Calculated properties

With r2SCAN, we obtain for Ca$_{3}$Al$_{2}$Ge$_{3}$ (Cmcm) an atomic volume of 22.8 Å³ per atom.